Crystal	Symmetry	Theory	Real part of the dielectric function at 633 nm	Imaginary permittivity ε″ at 633 nm
BaCu2S3	Immm, no. 71	r²SCAN	0.23	3.4
Ca2MgPd3Sn4	P-4m2	r²SCAN	-9.8	7.9
AgAu6Sb	Fmmm, no. 69	r²SCAN	-15	18
V4GaGeN2	P-6m2	r²SCAN	-0.50	15
Cu5Al2Si	I4/mmm, no. 139	r²SCAN	-20	19
Ti3MoZn2	Cmmm, no. 65	r²SCAN	5.4	25
NbCuGa	P21/m, no. 11	r²SCAN	5.0	22
Y3PdGa3Ge2	P-62m	r²SCAN	5.2	23
LaPt3Si2	C2/m, no. 12	r²SCAN	-3.9	14
Y3Cu4Si2	C2/m, no. 12	r²SCAN	-7.9	12
Sc3Ir3Ge2B	P-62m, no. 189	r²SCAN	9.4	15
Mg2Ag3Ga	P2/m, no. 10	r²SCAN	-15	23
CuAl2S4	Fd-3m	r²SCAN	2.1	0.65
InSnBi2	P4/mmm	r2SCAN+rVV10	-28	25
Sr2YScSe4	P2/m, no. 10	r2SCAN+rVV10	0.19	1.9
ErNi2B2	C2/c, no. 15	r²SCAN	-1.3	15
Sr2PtSi3	Fmmm	r²SCAN	3.2	9.8
Ba2Pd7Al12	P-6, no. 174	r²SCAN	-4.2	18
CaLa2N	R3m, no. 160	r2SCAN+rVV10	-3.5	7.9
Y4Ni3Sn	Pmm2, no. 25	r²SCAN	-3.5	18
CaPdAs2	Cmcm, no. 63	r²SCAN	-4.7	9.6
Sc4InSnC2	P-6m2	r²SCAN	-1.3	14
LaNiSn	Pnma	r²SCAN	6.0	17
Sr2ZnBiSb	P21/m	r2SCAN+rVV10	16	7.1
TaSb	P4/nmm	r2SCAN+rVV10	8.0	24
Ti2Se3S	Pm, no. 6	r2SCAN+rVV10	-2.4	12
Ca2Zn4Ga3Al	P-4m2, no. 115	r²SCAN	2.2	22
Ni2ZnB	C2/m, no. 12	r²SCAN	-0.16	16
GaAl5	P-3m1, no. 164	r²SCAN	-57	31
RuOF	P21/c	r²SCAN	2.0	7.4
CaYPt10	Pmmm	r²SCAN	-11	21
La2PtAl	Amm2, no. 38	r²SCAN	-6.1	19